Mn4Pd4Ni [I4/mmm] by MACE-MPA-0 (machine-learned potential) -> formation energy -0.09 eV/atom
SrMgAl4 [P6/mmm], ε_[11-20] = -2%, uniaxial by PET-MAD-S 1.6 (machine-learned potential) (remark: without LO-TO splitting) -> highest Γ-point phonon frequency 333 cm-1
YbFeF6 [R-3] by r2SCAN+U -> net magnetization 0.50 μB per atom
Sr2ZnGa [Fm-3m] by DFT (r2SCAN) -> NN Sr–Ga separation 3.36 angstrom, NN Sr–Zn separation 3.36 angstrom
Rh2PtInB [P4/mmm] by DFT (r2SCAN) -> 4d orbital population per Rh atom (occupied states) 8.3, occupied Rh 4d band centre relative to EF -2.65 eV, 5d orbital population per Pt atom (occupied states) 8.9, occupied Pt 5d band centre relative to EF -4.00 eV, 5s orbital population per In atom (occupied states) 1.1, occupied In 5s band centre relative to EF -6.68 eV
BaVO2H [P4/mmm] by MACE-MPA-0 (machine-learned potential) -> VRH shear modulus G 51.31 GPa, Hill-averaged Young's modulus 130.8 GPa, C11 156.5 GPa, C12 97.09 GPa, C13 59.97 GPa, C33 136.9 GPa
ScTeS [Cmcm] by r2SCAN+rVV10, from the elastic constants -> longitudinal elastic wave velocity of the polycrystalline aggregate 4.36 km s⁻¹, S-wave velocity VS of the polycrystalline aggregate 2.35 km s⁻¹, ΘD (elastic) 260 K
lanthanum hafnate pyrochlore, hafnium self-interstitial (Hf_i), defect formation energy minimized over growth conditions by r2SCAN with HSE06 band edges (remark: further charges may be stable) -> defect formation energy ΔHD,q (q = +4, EF = EV) -12.76 eV, defect formation energy ΔHD,q (q = +3, EF = EV) -8.69 eV, defect formation energy ΔHD,q (q = +2, EF = EV) -4.58 eV, defect formation energy ΔHD,q (q = +1, EF = EV) 0.30 eV, defect formation energy ΔHD,q (q = 0, EF = EV) 5.02 eV, defect formation energy ΔHD,q (q = -1, EF = EV) 9.97 eV
MnTaWO6 [P4_2nm] by r2SCAN+U and HSE06 -> ε∞ 5.38, ionic dielectric constant 32.7, refractive index 2.32, optical birefringence 0.021, reflectance R (hν < Eg) 0.158, electronic polarisability 14.9 Å³ per formula unit
ordered BiSI0.5Cl0.5 [Pmm2] by r2SCAN+rVV10 -> conduction-band effective mass 0.25 m_e
hexagonal Ru(10-10) grown on cubic ZnGa2O4(100) by r2SCAN+rVV10 -> shortest interfacial contact distance 2.04 angstrom
ordered Mg0.2Cd0.2Zn0.6Te [Imm2], (100) slab, 8.8 Å slab by MS2 -> calculated min. direct gap 1.983 eV
Mg2MnPd3 [P-3m1], (10-10) surface, 11.4 Å film by DFT (PBEsol) (remark: not the ground state; doubtful) -> spin polarization ratio near the Fermi energy -16.63 %
C14H10ClN3S2 [P2_1] by r2SCAN+rVV10 -> NN C–H separation 1.08 angstrom, NN C–N separation 1.16 angstrom, C–C nearest-neighbor distance 1.37 angstrom, NN C–S separation 1.73 angstrom, NN C–Cl separation 1.74 angstrom
corundum-type Mg4Ta2O9, start: r²SCAN by G₀W₀@r2SCAN -> G0W0-corrected r2SCAN minimum direct band gap 7.00 eV, difference between the direct and fundamental band gaps (G0W0 from r2SCAN) 0.00 eV
Fm-3m TiN(100) on R-3m B6O(10-11) by r2SCAN+rVV10 (remark: this method failed a lab check: work of separation) -> W_sep 2.24 J m-2